GaVF6 (space group R-3) was studied in r2SCAN+rVV10, where its unit cell volume (hexagonal axes, Z = 3) equals 277.0 Å³.